Calculated properties

Within r2SCAN + spin-orbit coupling, antimonyl bromide (SbOBr) in No. 12 is found to have a spin splitting ΔEVB of 0.00 meV, a coefficient α of the SOC-induced valence-band spin splitting of 0.00 eV Å, a conduction-band spin splitting Δc of 0.00 meV and a conduction-band spin-splitting coefficient α of 0.00 eV Å.